Task: estimate the r2SCAN+rVV10 result for BiSc2O5 (Cc).
Answer: unit-cell volume 819.2 Å³ and number of formula units Z 8

Task: estimate the r2SCAN meta-GGA result for RuCoMgSi (F-43m, No. 216).
Answer: unit-cell volume (16 atoms) 197.3 Å³

Task: estimate the HSE06 hybrid DFT result for Ga2Au2Se3Te (C2, No. 5).
Answer: volume of the unit cell 417.3 Å³ and number of formula units Z 2

Q: What does PW91 give for hcp Re (P63/mmc, No. 194)?
A: The cell volume V is 29.87 Å³ and the number of atoms in the cell is 2.